Simulation summary

* CuF$_{2}$ [Cmce, No. 64]: HSE06+D3(BJ) (remark: another spin order may be lower) magnetic moment per formula unit 1.00 μB
* RbSb$_{2}$O$_{3}$Br [Fmm2, No. 42]: DFT-r2SCAN magnetic moment per formula unit 0.00 μB
* tolbachite (CuCl$_{2}$): DFT-r2SCAN net magnetic moment 0.00 μB/formula unit
* Zn$_{5}$Ga$_{3}$Al$_{2}$As$_{5}$S$_{5}$ [Pmm2, No. 25]: DFT-r2SCAN net magnetic moment 0.00 μB/formula unit